DFT results

amorphous Zr55Ta21Al17Lu7 oxide was studied in r2SCAN+rVV10 (remark: a learned potential made the glass; this method failed its lab check; its conductivities tend to be low), where its Allen–Feldman κ at 600 K equals 1.09 W m-1 K-1.

KHoIn2I6 (space group R3) was studied in r2SCAN+rVV10, where its heat of formation equals -1.14 eV per atom.